monoclinic hafnium oxide, Mg-Sr pair (MgHf–SrHf)
functional: hybrid DFT (HSE06)
remark: the host may rearrange around Mg_Hf–Sr_Hf(0)
net spin moment (charge 0): 0 μB

HfZrO4 (Pc), Ga on Hf's site, an ordered alloy
functional: hybrid DFT (HSE06)
remark: the host may rearrange around Ga_Hf(+1)
net spin moment (charge +1): 2 μB

beta-gallium oxide (C2/m, #12), Ga-site vacancy (VGa)
functional: hybrid DFT (HSE06)
remark: the host may rearrange around v_Ga(-2); v_Ga can rearrange into a lower defect
net spin moment (charge -2): 1 μB

wurtzite gallium nitride (P6_3mc, #186), C-S pair (CGa–SN)
functional: hybrid DFT (HSE06)
net spin moment (charge +2): 0 μB
net spin moment (charge +1): 1 μB